{"compound": "AlMg₂Si₃", "space_group": "P4/mmm, no. 123", "system": "wavelength: 250, thickness: 10", "method": "PBEsol", "chroma": 4, "solar-weighted absorptance of a planar surface [%]": 18, "light transmittance τv for a 10-nm-thick layer [%]": 13, "photon-energy span of the hyperbolic band [eV]": 0.19}
{"compound": "B2 TlCa", "system": "wavelength: 633, thickness: 10", "method": "r2SCAN+rVV10", "chroma": 19, "solar-weighted absorptance of a planar surface [%]": 26, "visible light transmission (VLT) at 10 nm film thickness [%]": 50, "photon-energy span of the hyperbolic band [eV]": 0.00, "reflectance difference between polarizations at 633 nm [points]": 0}
{"compound": "SrSb₃", "space_group": "Pm3̄m, no. 221", "system": "wavelength: 532, thickness: 10", "method": "PBEsol", "chroma": 5, "solar-weighted absorptance of a planar surface [%]": 20, "visible light transmission (VLT) at 10 nm film thickness [%]": 25, "photon-energy span of the hyperbolic band [eV]": 0.00, "reflectance difference between polarizations at 532 nm [points]": 0}
{"compound": "FeCoAlSi", "space_group": "F-43m", "method": "r2SCAN", "chroma": 5, "L* value": 75, "CIE a*": -1, "b* component in CIE L*a*b* color space": 5, "minimum ħω_p over polarizations [eV]": 3.08, "solar-weighted absorptance of a planar surface [%]": 51}